Computed values

Formula; Space group; System; Method; Remark; Result
LiPtH2F8; P-1; -; r2SCAN+rVV10; -; cohesive energy Ec including the spin-orbit interaction 3.40 eV/atom
Bi12SnO20; I23; Sn 3d core level, reference: white tin, in space group 141; r2SCAN meta-GGA; -; "EB measured from E_VBM 484.57 eV; XPS chemical shift -0.33 eV; initial-state BE shift -1.85 eV; final-state part of the XPS binding energy shift 1.52 eV"
lead zirconate titanate 50/50 (Pb₂ZrTiO₆); R3m; Al_Zr; HSE06 hybrid DFT; -; "(3+/2+) thermodynamic transition level above the valence band edge 0.42 eV; (3+/2+) thermodynamic transition level below the conduction band edge 3.47 eV; (2+/-) thermodynamic transition level above the valence band edge 0.54 eV; (2+/-) thermodynamic transition level below the conduction band edge 3.36 eV"
W2PtCo2Si4; P3m1; -; HSE03+SOC; -; mean atomic volume 14 Å³ per atom
intermetallic DyIrIn; P6̄2m; -; r2SCAN meta-GGA; -; D(EF) with spin-orbit interaction 0.61 per eV per atom
strontium manganese vanadium oxide SrMn₂V₂O₈; I4₁cd; -; r2SCAN meta-GGA; -; average spin moment per Mn atom including induced moments 4.93 Bohr magnetons
Sb3O3(BO3); P-1; -; r2SCAN meta-GGA; -; "modulus of rigidity (G) 17 GPa; modulus of elasticity 42 GPa"
intermetallic CaLa₂Mg₉; R3̄m; -; r2SCAN meta-GGA; -; ΔHf -0.1 eV/atom
intermetallic Sc₅Pd₄Al; P4/mmm; -; r2SCAN meta-GGA; -; "shortest Sc–Pd distance 2.81 Å; shortest Sc–Al distance 2.94 Å"
Mo₃WSe₂S₆; P3m1; -; r2SCAN+rVV10; -; "Pugh's ratio B/G 1.44; longitudinal sound velocity 4.24 km s⁻¹; shear sound velocity 2.55 km s⁻¹; mean sound speed 2.82 km s⁻¹; ΘD 316 K; minimum lattice thermal conductivity κ_min 0.74 W m-1 K-1"
RbScHBP2O9; P-1; -; r2SCAN meta-GGA; -; "modulus of rigidity (G) 35 GPa; modulus of elasticity 89 GPa"
intermetallic Mg₂Pd(101); I4/mcm; film 6.3 angstroms in thickness; r2SCAN meta-GGA; -; WF 3.9 eV
amorphous As17Ge15Sb5Te63; -; -; r2SCAN+rVV10; "a learned potential made the glass; this method failed its lab check; its conductivities tend to be low"; Allen-Feldman thermal conductivity at 600 K 0.130 W m-1 K-1
sodium uranium neptunium sulfide Na₂UNp₂S₆; C2/m; -; r2SCAN+rVV10 shifted to the HSE06 gap; -; "refractive index n (λ → ∞) 2.62; clamped-ion dielectric permittivity ε(∞) 6.84; n(589 nm) 2.48; long-wavelength birefringence 0.753; optical birefringence at 589 nm 1.147; direct absorption edge (α = 1 μm⁻¹) 1.69 eV"
intermetallic YPd₃Al₂; P6/mmm; -; DFT-LDA; -; DOS within ~0.2 eV of EF 0.442 states/eV per atom
CaRhIn; Pnma; -; r2SCAN meta-GGA; -; "In-site Vzz -6.37 ×10²¹ V/m²; EFG asymmetry (In) 0.31; magnitude of the In quadrupole coupling constant 119 MHz; highest nuclear quadrupole resonance frequency of indium 19.7 MHz"
monoclinic molybdenum ditelluride (001) on rhombohedral NaHoS₂(0001); -; -; r2SCAN+rVV10; -; "shortest nearest-neighbor distance across the interface 3.12 Å; interfacial dipole 1.31 eV"
MgIr4Ge6; I-42m; -; r2SCAN meta-GGA; -; "5d orbital population per Ir atom (occupied states) 8.1; band center ε_5d − EF of occupied Ir states -3.82 eV; 4s orbital population per Ge atom (occupied states) 1.5; band center ε_4s − EF of occupied Ge states -9.43 eV; 4p orbital population per Ge atom (occupied states) 2.7; band center ε_4p − EF of occupied Ge states -4.29 eV"
K₃Ge(OH)S₃·H₂O; P1̄; F_O, chemical potentials from equilibrium with the compound's decomposition products, position 2i, (x, y, z) = (0.4, 0.0, 0.29); r2SCAN with HSE06 band edges; -; "formation energy E_f of the defect with charge +1 for a Fermi level at the top of the valence band -0.77 eV; formation energy E_f of the defect with charge 0 for a Fermi level at the top of the valence band 2.45 eV; formation energy E_f of the defect with charge -1 for a Fermi level at the top of the valence band 4.20 eV"
Rh(SO4)F; P-1; -; r2SCAN meta-GGA; -; "24 component of the elastic stiffness tensor in Voigt notation -24.1 GPa; 25 component of the elastic stiffness tensor in Voigt notation 13.4 GPa; 26 component of the elastic stiffness tensor in Voigt notation -17.5 GPa; 34 component of the elastic stiffness tensor in Voigt notation 6.1 GPa; 35 component of the elastic stiffness tensor in Voigt notation -10.7 GPa; 36 component of the elastic stiffness tensor in Voigt notation -10.7 GPa"
thallium strontium magnesium fluoride Tl₂SrMgF₆; C2/m; -; r2SCAN shifted to the HSE06 gap; -; "direct absorption edge (α = 1 μm⁻¹) 5.47 eV; calculated absorption onset energy minus bandgap 0.03 eV; direct absorption edge (α = 10 μm⁻¹) 5.73 eV; coefficient of direct absorption for 589 nm light 0.00 per μm; limiting efficiency of a 0.5-micrometre-thick solar cell based on the direct absorption spectrum 0.0 %"
ytterbium tin germanide Yb₂SnGe₂; P4/mbm; -; r2SCAN meta-GGA; -; "ytterbium 5d density of states at the Fermi energy per eV per ytterbium atom 0.25; ytterbium 4f density of states at the Fermi energy per eV per ytterbium atom 1.06; tin 5s density of states at the Fermi energy per eV per tin atom 0.15; tin 5p density of states at the Fermi energy per eV per tin atom 0.18; germanium 4s density of states at the Fermi energy per eV per germanium atom 0.049; germanium 4p density of states at the Fermi energy per eV per germanium atom 0.29"
β-(Al0.25Ga0.75)2O3–β-AlGaO3 heterointerface (substrate: β-(Al0.25Ga0.75)2O3(010)); -; -; a dielectric-dependent hybrid + SOC; -; "conduction band discontinuity ΔEc (positive if higher in β-AlGaO₃) 0.616 eV; calculated band gap of β-(Al0.25Ga0.75)2O3 5.583 eV; calculated band gap of β-AlGaO₃ 6.261 eV"
alphaII-oxovanadium(V) phosphate; -; vanadium self-interstitial, under the most favorable growth conditions for the defect; r2SCAN+rVV10 with HSE06 band edges; further charges may be stable; "formation energy E_f of the defect with charge +5 for a Fermi level at the top of the valence band -5.76 eV; formation energy E_f of the defect with charge +4 for a Fermi level at the top of the valence band -5.35 eV; formation energy E_f of the defect with charge +3 for a Fermi level at the top of the valence band -3.95 eV; formation energy E_f of the defect with charge +2 for a Fermi level at the top of the valence band -2.45 eV"